Calculated properties

RbMnGeBr5 in C2/c / r2SCAN+U+rVV10 / energy of formation: -1.14 eV/atom
CuGdRaTe3 in Cmcm, Mössbauer hyperfine parameters of 155Gd / r2SCAN+rVV10 / isomer shift against a source in SmPd3 (Gd): 0.57 mm/s / quadrupole coupling (Gd): -0.96 mm/s / field gradient Vzz (Gd): -2.19 ×10²¹ V/m² / field gradient's asymmetry (Gd): 0.48
CuAgSr2O4 in P4/mmm / r2SCAN / mean phonon frequency: 245 cm-1 / Debye temperature of the mean phonon frequency: 471 K / widest phonon gap: 0 cm-1 / zero point energy: 45.6 meV/atom / isochoric specific heat at 298 K: 0.424 J/(g K)
CsKZnSiTe4 in I222 / PBEsol / hole mass (harmonic mean over directions): 0.480 m_e / shear modulus (Hill average): 9.54 GPa / Young's modulus (Hill average): 24.60 GPa / highest zone-centre vibration of the computed cell: 348.9 cm⁻¹ / energy of mixing from Cs2ZnSiTe4 and K2ZnSiTe4 in the I-42m structure: 9.749 meV/atom / Poisson's ratio (Hill average): 0.289
C8H8HoNO9 in P-1 / r2SCAN+rVV10 shifted to the HSE06 gap (remark: 4f levels left out) / onset of direct absorption at 1 per μm: 3.85 eV / computed onset above band gap: 0.02 eV / onset of direct absorption at 10 per μm: 3.86 eV / direct absorption at 589 nm: 0.00 per μm / efficiency of an ideal solar cell 0.5 μm thick by direct absorption: 0.2 %
CuP2Se in Pbca, self-trapped electron polaron / r2SCAN+rVV10 (remark: no self-trapped carrier was found) / trapping energy: 0.00 eV
wolframite-type ScNbO4 in P2/c, +2% uniaxial strain along [001], other dimensions held / r2SCAN / lowest optical phonon at the zone centre (negative if imaginary): 132.1 cm⁻¹ / mean electronic relative permittivity: 4.996 / long-wavelength refractive index (mean over directions): 2.235
BiSiTe3 in R-3, Se_Te center, in the growth limit that most favours this defect / r2SCAN+rVV10 with HSE06 band edges / formation energy with Fermi level in mid gap: 0.08 eV
Cs3KS2 in P-4m2, neutral Cs vacancy (site 1 of 3), 24-atom cell, from the pure elements / PBEsol / defect formation energy: 2.44 eV
TaScN2 in R3m / r2SCAN / bulk over shear modulus: 1.44 / longitudinal sound speed: 7.50 km/s / transverse sound speed: 4.50 km/s / mean sound speed: 4.98 km/s / Debye temperature: 669 K / minimum lattice thermal conductivity: 1.9 W/(m K)
NaCs2AsF6 in Fm-3m / r2SCAN / volume: 17.4 Å³/atom
TiBaP2 in C2/m / TM / density of states within about 0.4 eV of the Fermi level: 0.313 states/eV per atom
Bi2RuNiZr2 in I-42d, conduction-band electrons / HSE06 + spin-orbit coupling / Seebeck coefficient at 300 K (doping 1e+18 per cm³): -488 μV/K / Seebeck coefficient at 300 K (doping 1e+19 per cm³): -293 μV/K / Seebeck coefficient at 300 K (doping 1e+20 per cm³): -122 μV/K / Seebeck coefficient at 300 K (doping 1e+21 per cm³): -34 μV/K
GaCuBeS3 in Cm / HSE06 (remark: without LO-TO splitting) / top optical phonon: 587 cm-1
SnTlSbBr6 in P42nm / r2SCAN+rVV10 / energy above hull: 81 meV/atom / cohesive energy: 2.66 eV/atom / density: 4.63 g/cm³ / formation energy with spin-orbit coupling: -0.692 eV/atom
Ti9O17 in P-1 / r2SCAN+U / elastic constant (C44): 85.6 GPa / elastic constant (C55): 109 GPa / elastic constant (C66): 117 GPa / elastic constant (C14): -14.9 GPa / elastic constant (C15): 16.8 GPa / elastic constant (C16): 31.5 GPa